Computed values

compound, functional, remark, result
amorphous SiO₂-BaO (molar ratio 83:17), r2SCAN+rVV10, a learned potential made the glass, harmonic lattice specific heat C_V at 500 K 0.742 kJ/(kg K); harmonic lattice specific heat C_V at 600 K 0.787 kJ/(kg K)
amorphous Nb₂O₅-La₂O₃ (molar ratio 57:43), r2SCAN+rVV10, a learned potential made the glass, harmonic lattice specific heat C_V at 500 K 0.471 kJ/(kg K); harmonic lattice specific heat C_V at 600 K 0.486 kJ/(kg K)
amorphous SiO₂-MgO-SrO (molar ratio 53:31:16), r2SCAN+rVV10, a learned potential made the glass, harmonic lattice specific heat C_V at 500 K 0.857 kJ/(kg K); harmonic lattice specific heat C_V at 600 K 0.903 kJ/(kg K)
amorphous SnO₂-In₂O₃-SiO₂ (molar ratio 64.2:23.5:12.3), r2SCAN+rVV10, a learned potential made the glass, harmonic lattice specific heat C_V at 100 K 0.163 kJ/(kg K); harmonic lattice specific heat C_V at 150 K 0.241 kJ/(kg K); harmonic lattice specific heat C_V at 200 K 0.302 kJ/(kg K); harmonic lattice specific heat C_V at 250 K 0.348 kJ/(kg K); harmonic lattice specific heat C_V at 300 K 0.382 kJ/(kg K); harmonic lattice specific heat C_V at 400 K 0.427 kJ/(kg K)
amorphous In70Mg30 oxide, r2SCAN+rVV10, a learned potential made the glass, harmonic lattice specific heat C_V at 100 K 0.177 kJ/(kg K); harmonic lattice specific heat C_V at 150 K 0.267 kJ/(kg K); harmonic lattice specific heat C_V at 200 K 0.337 kJ/(kg K); harmonic lattice specific heat C_V at 250 K 0.387 kJ/(kg K); harmonic lattice specific heat C_V at 300 K 0.422 kJ/(kg K); harmonic lattice specific heat C_V at 400 K 0.465 kJ/(kg K)
amorphous Y₂O₃-SiO₂ (molar ratio 55:45), r2SCAN+rVV10, a learned potential made the glass, harmonic lattice specific heat C_V at 500 K 0.591 kJ/(kg K); harmonic lattice specific heat C_V at 600 K 0.613 kJ/(kg K)
amorphous Ge₃₈Te₂₉Se₂₇Sb₆, r2SCAN+rVV10, a learned potential made the glass, harmonic lattice specific heat C_V at 500 K 0.264 kJ/(kg K); harmonic lattice specific heat C_V at 600 K 0.265 kJ/(kg K)
amorphous Ta₂O₅-La₂O₃ (molar ratio 84:16), r2SCAN+rVV10, a learned potential made the glass, harmonic lattice specific heat C_V at 500 K 0.348 kJ/(kg K); harmonic lattice specific heat C_V at 600 K 0.360 kJ/(kg K)
amorphous Zr₀.₆₇Lu₀.₃₃O₀.₇₃N₀.₇₃, r2SCAN+rVV10, a learned potential made the glass, harmonic lattice specific heat C_V at 500 K 0.394 kJ/(kg K); harmonic lattice specific heat C_V at 600 K 0.406 kJ/(kg K)
amorphous Se₄₉Ge₂₅In₂₀As₆, r2SCAN+rVV10, a learned potential made the glass, harmonic lattice specific heat C_V at 500 K 0.291 kJ/(kg K); harmonic lattice specific heat C_V at 600 K 0.293 kJ/(kg K)
amorphous Si₀.₆La₀.₂₄B₀.₁₆O₀.₈₁N₀.₆₆, r2SCAN+rVV10, a learned potential made the glass, harmonic lattice specific heat C_V at 100 K 0.189 kJ/(kg K); harmonic lattice specific heat C_V at 150 K 0.290 kJ/(kg K); harmonic lattice specific heat C_V at 200 K 0.376 kJ/(kg K); harmonic lattice specific heat C_V at 250 K 0.449 kJ/(kg K); harmonic lattice specific heat C_V at 300 K 0.510 kJ/(kg K); harmonic lattice specific heat C_V at 400 K 0.601 kJ/(kg K)
amorphous Si56Mg32Al12 oxide, r2SCAN+rVV10, a learned potential made the glass, harmonic lattice specific heat C_V at 100 K 0.271 kJ/(kg K); harmonic lattice specific heat C_V at 150 K 0.439 kJ/(kg K); harmonic lattice specific heat C_V at 200 K 0.579 kJ/(kg K); harmonic lattice specific heat C_V at 250 K 0.693 kJ/(kg K); harmonic lattice specific heat C_V at 300 K 0.786 kJ/(kg K); harmonic lattice specific heat C_V at 400 K 0.920 kJ/(kg K)
amorphous Sb₃₂S₃₀Ge₂₅Ga₁₃, r2SCAN+rVV10, a learned potential made the glass, harmonic lattice specific heat C_V at 500 K 0.321 kJ/(kg K); harmonic lattice specific heat C_V at 600 K 0.323 kJ/(kg K)
amorphous Fe₆₉B₁₈Al₈Hf₅, DFT-r2SCAN, a learned potential made the glass, harmonic lattice specific heat C_V at 500 K 0.456 kJ/(kg K); harmonic lattice specific heat C_V at 600 K 0.464 kJ/(kg K)
amorphous Te₄₁Ge₃₂Sb₂₇, r2SCAN+rVV10, a learned potential made the glass, harmonic lattice specific heat C_V at 100 K 0.181 kJ/(kg K); harmonic lattice specific heat C_V at 150 K 0.205 kJ/(kg K); harmonic lattice specific heat C_V at 200 K 0.215 kJ/(kg K); harmonic lattice specific heat C_V at 250 K 0.220 kJ/(kg K); harmonic lattice specific heat C_V at 300 K 0.223 kJ/(kg K); harmonic lattice specific heat C_V at 400 K 0.226 kJ/(kg K)
amorphous SnO₂-Al₂O₃-In₂O₃ (molar ratio 65.8:26.8:7.4), r2SCAN+rVV10, a learned potential made the glass, harmonic lattice specific heat C_V at 500 K 0.544 kJ/(kg K); harmonic lattice specific heat C_V at 600 K 0.566 kJ/(kg K)
amorphous Co₇₀Si₁₃B₁₂P₅, DFT-r2SCAN, a learned potential made the glass, harmonic lattice specific heat C_V at 500 K 0.495 kJ/(kg K); harmonic lattice specific heat C_V at 600 K 0.503 kJ/(kg K)
amorphous HfO₂-Al₂O₃-La₂O₃-ZrO₂ (molar ratio 54.5:16.2:13.6:15.6), r2SCAN+rVV10, a learned potential made the glass, harmonic lattice specific heat C_V at 500 K 0.408 kJ/(kg K); harmonic lattice specific heat C_V at 600 K 0.422 kJ/(kg K)
amorphous Se₇₈As₁₁Ge₁₁, r2SCAN+rVV10, a learned potential made the glass, harmonic lattice specific heat C_V at 500 K 0.314 kJ/(kg K); harmonic lattice specific heat C_V at 600 K 0.316 kJ/(kg K)
amorphous Si₀.₆₈N₀.₁₂H₀.₂ (ρ = 2.341 g/cm³), r2SCAN+rVV10, a learned potential made the glass, harmonic lattice specific heat C_V at 100 K 0.287 kJ/(kg K); harmonic lattice specific heat C_V at 150 K 0.455 kJ/(kg K); harmonic lattice specific heat C_V at 200 K 0.593 kJ/(kg K); harmonic lattice specific heat C_V at 250 K 0.699 kJ/(kg K); harmonic lattice specific heat C_V at 300 K 0.781 kJ/(kg K); harmonic lattice specific heat C_V at 400 K 0.892 kJ/(kg K)
amorphous Si50Al32Hf18 oxynitride with 50% N, r2SCAN+rVV10, a learned potential made the glass, harmonic lattice specific heat C_V at 500 K 0.651 kJ/(kg K); harmonic lattice specific heat C_V at 600 K 0.690 kJ/(kg K)
amorphous C₂₇Si₇₃ (ρ = 2.321 g/cm³), r2SCAN+rVV10, a learned potential made the glass, harmonic lattice specific heat C_V at 100 K 0.245 kJ/(kg K); harmonic lattice specific heat C_V at 150 K 0.421 kJ/(kg K); harmonic lattice specific heat C_V at 200 K 0.562 kJ/(kg K); harmonic lattice specific heat C_V at 250 K 0.669 kJ/(kg K); harmonic lattice specific heat C_V at 300 K 0.749 kJ/(kg K); harmonic lattice specific heat C_V at 400 K 0.853 kJ/(kg K)
amorphous S₅₅Ge₄₅, r2SCAN+rVV10, a learned potential made the glass, harmonic lattice specific heat C_V at 100 K 0.276 kJ/(kg K); harmonic lattice specific heat C_V at 150 K 0.357 kJ/(kg K); harmonic lattice specific heat C_V at 200 K 0.404 kJ/(kg K); harmonic lattice specific heat C_V at 250 K 0.432 kJ/(kg K); harmonic lattice specific heat C_V at 300 K 0.449 kJ/(kg K); harmonic lattice specific heat C_V at 400 K 0.468 kJ/(kg K)